[PBEsol on HSE06 bands + SOC] InGaN2 (space group P3m1): electron mobility at 300 K (mean over directions) = 1699 cm²/(V s), electron mobility at 300 K (in the basal plane) = 1606 cm²/(V s), electron mobility at 300 K (along c) = 1884 cm²/(V s), electron mobility at 300 K (in the strained plane, on average) = 1606 cm²/(V s), electron mobility at 300 K (normal to the strained plane) = 1884 cm²/(V s), hole mobility at 300 K (mean over directions) = 48.26 cm²/(V s)
[PBEsol on HSE06 bands + SOC] cubic boron arsenide, (001) biaxial strain, ε = +3%: electron mobility at 300 K (mean over directions) = 1924 cm²/(V s), electron mobility at 300 K (in the strained plane, on average) = 2672 cm²/(V s), electron mobility at 300 K (normal to the strained plane) = 428.6 cm²/(V s), hole mobility at 300 K (mean over directions) = 10180 cm²/(V s), hole mobility at 300 K (in the strained plane, on average) = 10520 cm²/(V s), hole mobility at 300 K (normal to the strained plane) = 9506 cm²/(V s)
[PBEsol on HSE06 bands + SOC] BN (boron nitride) (space group F-43m, cubic), (001) biaxial strain, ε = -4.5%: electron mobility at 300 K (mean over directions) = 2027 cm²/(V s), electron mobility at 300 K (in the strained plane, on average) = 1673 cm²/(V s), electron mobility at 300 K (normal to the strained plane) = 2737 cm²/(V s), hole mobility at 300 K (mean over directions) = 825.6 cm²/(V s), hole mobility at 300 K (in the strained plane, on average) = 749.0 cm²/(V s); vs observed: BN (cubic, F-43m): hole mobility 500 cm²/(V s) (5e+18 carriers per cm³, Hall mobility, p-type); unstrained BN (cubic, F-43m): electron mobility 200 cm²/(V s) (300 K)
[PBEsol on HSE06 bands + SOC] AlAs (aluminum arsenide), -0.5% [001] uniaxial strain: electron mobility at 300 K (mean over directions) = 462.8 cm²/(V s), electron mobility at 300 K (along the stress) = 318.1 cm²/(V s), electron mobility at 300 K (across the stress, on average) = 535.2 cm²/(V s), hole mobility at 300 K (mean over directions) = 191.7 cm²/(V s), hole mobility at 300 K (along the stress) = 199.2 cm²/(V s), hole mobility at 300 K (across the stress, on average) = 188.0 cm²/(V s); vs observed: AlAs (F-43m): electron mobility 280 cm²/(V s) (300 K, weak doping limit); unstrained AlAs (F-43m): hole mobility 105 cm²/(V s) (300 K)
[PBEsol on HSE06 bands + SOC] MgZnO2 (space group P-6m2, hexagonal): electron mobility at 300 K (mean over directions) = 218.5 cm²/(V s), electron mobility at 300 K (in the basal plane) = 229.3 cm²/(V s), electron mobility at 300 K (along c) = 196.9 cm²/(V s), electron mobility at 300 K (along the stress) = 229.3 cm²/(V s), electron mobility at 300 K (across the stress, on average) = 213.1 cm²/(V s)